## Li$_2$V$_6$O$_{15}$ (space group C2/m)
r2SCAN+U results
electrons per atom (filled shells, V 3d): 2.9
band centre from the Fermi level (filled shells, V 3d): -5.19 eV
electrons per atom (filled shells, O 2p): 4.8
band centre from the Fermi level (filled shells, O 2p): -4.60 eV

## CsRbHfBr$_6$ (space group P$\bar{3}$1c)
r2SCAN+rVV10 results
electrons per atom (filled shells, Cs 5p): 6.0
band centre from the valence band top (filled shells, Cs 5p): -6.69 eV
electrons per atom (filled shells, Rb 4p): 6.0
band centre from the valence band top (filled shells, Rb 4p): -9.23 eV
electrons per atom (filled shells, Hf 5d): 2.5
electrons per atom (filled shells, Br 4p): 5.5

## SrAgSbS$_3$ (space group P2$_1$/m)
r²SCAN results
electrons per atom (filled shells, Ag 4d): 9.8
band centre from the valence band top (filled shells, Ag 4d): -3.66 eV
electrons per atom (filled shells, Sb 5s): 1.9
band centre from the valence band top (filled shells, Sb 5s): -8.33 eV
electrons per atom (filled shells, Sb 5p): 2.3
electrons per atom (filled shells, S 3p): 4.9

## Sr2GdTaO6 (space group C2/m)
r²SCAN results
electrons per atom (filled shells, O 2p): 5.0
band centre from the valence band top (filled shells, O 2p): -1.82 eV

## Na4PbSi2Se6 (space group C2)
r2SCAN+rVV10 results
electrons per atom (filled shells, Pb 6s): 2.0
band centre from the valence band top (filled shells, Pb 6s): -7.04 eV
electrons per atom (filled shells, Pb 6p): 1.6
electrons per atom (filled shells, Si 3p): 2.4
electrons per atom (filled shells, Se 4p): 4.8
band centre from the valence band top (filled shells, Se 4p): -2.17 eV

## BaYCuTeS$_2$ (space group Cmcm)
r2SCAN+rVV10 results
electrons per atom (filled shells, Ba 5p): 6.0
band centre from the valence band top (filled shells, Ba 5p): -13.51 eV
electrons per atom (filled shells, Y 4d): 1.9
electrons per atom (filled shells, Cu 3d): 9.8
band centre from the valence band top (filled shells, Cu 3d): -2.29 eV
electrons per atom (filled shells, Te 5s): 1.7

## Ce$_2$Tc$_2$Ge$_2$C (space group C2/m)
r²SCAN results
electrons per atom (filled shells, Ce 5d): 2.1
electrons per atom (filled shells, Ce 4f): 1.1
band centre from the Fermi level (filled shells, Ce 4f): -0.34 eV
electrons per atom (filled shells, Tc 4d): 6.1
band centre from the Fermi level (filled shells, Tc 4d): -2.44 eV
electrons per atom (filled shells, Ge 4s): 1.3

## Y3Mg7 (space group C2/m)
r²SCAN results
electrons per atom (filled shells, Y 4d): 2.8
band centre from the Fermi level (filled shells, Y 4d): -1.13 eV